Calculated properties

ScIrSi (P-62m) was studied in r²SCAN, where its Ir–Si nearest-neighbor distance equals 2.50 angstrom and its Sc–Si nearest-neighbor distance equals 2.73 angstrom.
V2WRh9 (R-3m) was studied in r²SCAN, where its elastic constant C11 equals 510 GPa, its elastic constant C12 equals 181 GPa, its elastic constant C13 equals 167 GPa, its elastic constant C33 equals 553 GPa, its elastic constant C44 equals 128 GPa and its elastic constant C14 equals -9.8 GPa.
Fe7O48P12Te (P1) was studied in r2SCAN+U, where its calculated Eg^dir equals 0.13 eV and its calculated Eg (with SOC) equals 0.10 eV.
N_C–P_C in carbon (C) (Fd-3m) was studied in HSE06 (remark: shallow levels aren't counted), where its highest stable charge state q_max equals 2 e and its q_min (most negative stable charge) equals 0 e.
Ag2Sn3Y2 (Cmcm) was studied in r²SCAN, where its mean Bader basin volume V_Bader of Y equals 18.1 Å^3, its mean Bader basin volume V_Bader of Ag equals 21.1 Å^3 and its mean Bader basin volume V_Bader of Sn equals 30.3 Å^3.
Within r2SCAN+U, BaCaMn2O5 (P4/mmm) is found to have a Mn–O nearest-neighbor distance of 1.93 angstrom, a Ca–O nearest-neighbor distance of 2.45 angstrom and a Ba–O nearest-neighbor distance of 2.71 angstrom.
Within r2SCAN + spin-orbit coupling, BCuHg2Se4 (I-4) (remark: The undoped crystal's own electrons and holes change the coefficient by 10 μV/K or more up to 10¹⁹ per cm³ at 300 K, up to 10²⁰ at 600 K and up to 10²⁰ at 900 K, and the second set's often at heavier doping and lower temperature too. Those values, of which some even have their sign reversed, hang on the gap, and on giving electrons and holes the same relaxation time. r2SCAN usually makes a gap too narrow) is found to have a 300 K intrinsic carrier concentration of 6.5e+17 cm^-3, a 600 K intrinsic carrier concentration of 3.8e+18 cm^-3 and a 900 K intrinsic carrier concentration of 1.3e+19 cm^-3.
perovskite CMgNi3 was studied in optB88-vdW, where its enthalpy of formation equals -0.15 eV atom⁻¹.
Al2CrIr2NiTi2 (P-4m2) was studied in r²SCAN, where its density of states at the Fermi level with spin-orbit coupling equals 0.50 per eV per atom and its atomization energy per atom with SOC equals 5.46 eV atom⁻¹.
AgAlSnTe4 (I-4) was studied in HSE06 + spin-orbit coupling, where its S (undoped, 600 K) equals -49 μV/K and its S (undoped, 900 K) equals -68 μV/K.
Within HSE06, S7SrV4 (P21/c) is found to have a calculated Eg^dir of 0.99 eV.
Within HSE06, La on Hf's site next to Si on Hf's site in HfO2 (Pca21) is found to have a pairing energy (EF at midgap, positive if bound) of 0.71 eV and a pairing energy (neutral pair from neutral constituents, positive if bound) of 1.05 eV.